First-principles data

| Crystal | Symmetry | Case | Functional | Remark | Result |
|---|---|---|---|---|---|
| Dy3CuGeS7 | P6_3, #173 | 300 K | r2SCAN | - | lattice thermal conductivity within one 100 nm grain (a) 1.2 W/(m K); lattice thermal conductivity within one 100 nm grain (b) 1.2 W/(m K); lattice thermal conductivity within one 100 nm grain (c) 1.6 W/(m K) |
| C18H13N3 | P-1, #2 | - | r²SCAN+rVV10 | - | volume 10 Å³ per atom |
| La2GaAl2 intermetallic | C2/m, #12 | - | r2SCAN | - | resistivity times mean free path along worst axis 33.8 ×10⁻¹⁶ Ω m² |
| YIrSi2 | Immm | - | r2SCAN | - | interband ε2 (3 eV) 12; interband ε2 (5 eV) 11 |
| Ag2As2O7 | C2/m, #12 | - | r2SCAN | - | electron mass (along b) 0.52 m_e; electron mass (at 3° from the normal to the bc plane) 5.2 m_e; electron mass (at 3° from c) 9.6 m_e |
| SrIrGa3 | Cmcm | - | r2SCAN | - | mean Bader basin volume (Sr) 18.0 Å³; mean Bader basin volume (Ir) 26.6 Å³; mean Bader basin volume (Ga) 18.5 Å³ |
| Hf2Rh3Sn2 intermetallic | R3m, #160 | - | r2SCAN | - | elastic constant (C11) 257 GPa; elastic constant (C12) 140 GPa; elastic constant (C13) 118 GPa; elastic constant (C33) 262 GPa; elastic constant (C44) 60.2 GPa; elastic constant (C14) -16.6 GPa |
| Sr2In4Ga3Al intermetallic | P-4m2, #115 | - | r2SCAN | - | quadrupole coupling size (Al) 6.47 MHz; highest NQR line (Al) 1.94 MHz |
| AgMgInF6 (silver magnesium indium fluoride) | P4_2nm, #102 | tin-for-indium substitution, growth conditions most conducive to defect formation | r²SCAN with HSE06 band edges | further charges may be stable | formation energy with Fermi level at valence band top (charge -1) 4.46 eV |
| ordered Hf0.5Zr0.5P | P6_3mc, #186 | - | r2SCAN | - | quadrupole coupling size (Zr) 13.6 MHz; highest NQR line (Zr) 4.08 MHz |
| PdGeS3 | C2/m | - | r²SCAN+rVV10 | - | rms displacement at 298 K (S, a) 0.139 Å; rms displacement at 298 K (S, b) 0.094 Å; rms displacement at 298 K (S, c) 0.118 Å |
| UCoGa intermetallic | P-62m, #189 | (10-10)-oriented surface, terminated by half a layer of UCoGa, with Ga beneath | r2SCAN | - | moment within spheres of topmost atoms (U) 2.46 μB; moment within spheres of topmost atoms (Co) 0.28 μB |